Calculated properties

cubic BaTe(100) grown on tetragonal SrO$_{2}$(001)
functional: r2SCAN+rVV10
work of separation: 0.439 J/m²
shortest distance across: 2.76 Å
interface dipole: 0.557 eV